| formula | space group | theory | result |
|---|---|---|---|
| TiV2Pd9 | #123 | r2SCAN meta-GGA | ΔE_hull 2 meV/atom; cohesive energy per atom 4.65 eV per atom; Fermi-level density of states 0.55 per eV per atom; Sommerfeld constant without mass enhancement 15.6 mJ/(mol K²); mass per unit volume 10.45 g/cm^3 |
| Nb3MoS6 | P6322 | r2SCAN meta-GGA | ΔE_hull 24 meV/atom; cohesive energy per atom 5.47 eV per atom; Fermi-level density of states 0.09 per eV per atom; Sommerfeld constant without mass enhancement 2.2 mJ/(mol K²); mass per unit volume 5.26 g/cm^3 |
| ScRh3 | #139 | r2SCAN meta-GGA | ΔE_hull 31 meV/atom; cohesive energy per atom 5.70 eV per atom; Fermi-level density of states 0.71 per eV per atom; Sommerfeld constant without mass enhancement 6.72 mJ/(mol K²); mass per unit volume 9.90 g/cm^3 |
| Yb2IrGe2 | #12 | r2SCAN meta-GGA | ΔE_hull 0.0 meV/atom; cohesive energy per atom 4.66 eV per atom; Fermi-level density of states 1.63 per eV per atom; Sommerfeld constant without mass enhancement 19.20 mJ/(mol K²); mass per unit volume 11.03 g/cm^3; ΔEf with SOC -0.895 eV per atom |